Computed values

Np₃O₈ (#65) / r2SCAN+U / energy of formation: -3.0 eV per atom
CaMgPd2Ge2 (P-3m1) / r²SCAN / resistivity times mean free path along worst axis: 32.0 ×10⁻¹⁶ Ω m²
Au₂Ca₆S (#14) / r²SCAN / computed band gap: 0.0 eV
Ba2AlTaO6 (Fm-3m), holes / r2SCAN + spin-orbit coupling / highest power factor over relaxation time (300 K): 37 ×10¹⁰ W/(m K² s) / highest power factor over relaxation time (600 K): 68 ×10¹⁰ W/(m K² s) / highest power factor over relaxation time (900 K): 84 ×10¹⁰ W/(m K² s)
IrPRu (#216) / r²SCAN / reflectance (450 nm): 45 % / reflectance (550 nm): 45 % / reflectance (633 nm): 68 % / reflectance (650 nm): 74 %
Rb2Cr2UO10 (P-1) / r²SCAN / computed least direct gap with spin-orbit coupling: 2.27 eV
Al₂MgTe₄ (#166) / r2SCAN+rVV10 / gap slope with pressure: -67.3 meV/GPa / computed gap slope with log volume: 1.86 eV / computed least direct gap slope with log volume: -2.74 eV / hydrostatic bulk modulus: 27.6 GPa
Au₂Bi₅Sr₄ (#10) / r2SCAN+rVV10 / states at the Fermi level: 0.40 per eV per atom
Cs2PbPuO6 (C2/m) / r²SCAN / effective density of valence states at 300 K: 8.1e+20 per cm³ / distance to the next valence band of its spin: 0.00 eV / distance to the valence top of the other spin: 0.02 eV
Ba₄O₈Sr₂Zr (#139) / PBEsol / mean electronic relative permittivity: 3.911 / long-wavelength refractive index (mean over directions): 1.978 / birefringence (extraordinary less ordinary index): 0.004
InPd₅Zn₂ (#55) / r²SCAN / mean Bader basin volume (Pd): 16.6 Å³ / mean Bader basin volume (Zn): 11.7 Å³ / mean Bader basin volume (In): 14.6 Å³
amorphous (Al₂O₃)₀.₆₉(Sc₂O₃)₀.₃₁ / r²SCAN (remark: a learned potential made the glass) / static dielectric constant: 11.049
ordered GaSe₀.₅S₀.₅ (#164) / r2SCAN+rVV10 / electrons per atom (filled shells, Ga 4s): 1.1 / band centre from the valence band top (filled shells, Ga 4s): -6.89 eV / electrons per atom (filled shells, Ga 4p): 1.8 / electrons per atom (filled shells, Se 4p): 4.4 / band centre from the valence band top (filled shells, Se 4p): -3.12 eV / electrons per atom (filled shells, S 3p): 4.5
Bi2O2Se (I4/mmm), O 1s core level / HSE06 / binding energy from the valence band top: 528.05 eV
As₃Ba₂Cd₂ (#12) / HSE06 + spin-orbit coupling / undoped conductivity over relaxation time (best conducting, 600 K): 0.020 ×10¹⁸ per Ω m s / undoped conductivity over relaxation time (best conducting, 900 K): 0.27 ×10¹⁸ per Ω m s / undoped conductivity over relaxation time (second, 600 K): 0.012 ×10¹⁸ per Ω m s / undoped conductivity over relaxation time (second, 900 K): 0.16 ×10¹⁸ per Ω m s / undoped conductivity over relaxation time (third, 600 K): 0.0018 ×10¹⁸ per Ω m s / undoped conductivity over relaxation time (third, 900 K): 0.024 ×10¹⁸ per Ω m s
CuPu₂S₄Tl (#63) / r²SCAN / energy above hull: 0.0 meV/atom / cohesive energy: 4.56 eV/atom / density: 7.60 g/cm³ / formation energy with spin-orbit coupling: -1.477 eV/atom